PBEsol gives Li2ZnGa (No. 216) (wavelength: 555, thickness: 10) a lowest principal plasma energy of 7.31 eV, a middle principal plasma frequency normalised by the highest of 1, a photon-energy span of the optically clear window above the lowest-lying plasmon mode of 0.14 eV, a R at 555 nm of 11 %, a −Re(ε)/Im(ε) at a wavelength of 555 nm of 0.00 and a CIE L* of 59.
PBEsol predicts that Ti4CN3 (Pm-3m) has a longitudinal wave velocity of the polycrystalline aggregate of 10.24 km/s, a polycrystalline transverse sound velocity of 6.152 km/s and a Debye temperature from elastic constants of 959.0 K.